monoclinic palladium diphosphide (PdP2) in C2/c, no. 15, N_{P} defect, in the growth environment that most promotes this defect by r2SCAN with HSE06 band edges => formation energy ΔEf with the Fermi level at the center of the bandgap 2.14 eV
cubic indium sesquioxide, K_{In} defect, under growth conditions most conducive to the defect, on the 8a site at (0, 0, 0) by r2SCAN with HSE06 band edges => formation energy ΔEf with the Fermi level at the center of the bandgap 4.69 eV
monoclinic barium chloroplatinate (BaPtCl6) in C2/c, no. 15, O_{Cl} defect, 8f (0.2, 0.49, 0.5), at equilibrium with the competing phases the host would decompose into by r2SCAN+rVV10 with HSE06 band edges => formation energy ΔEf with the Fermi level at the center of the bandgap 1.63 eV
SrMgB2O5 in P21/c, O vacancy, site 4e at 0.15 0.62 0.87, in the growth that favours it most by r2SCAN with HSE06 band edges => formation energy ΔEf with the Fermi level at the center of the bandgap 2.07 eV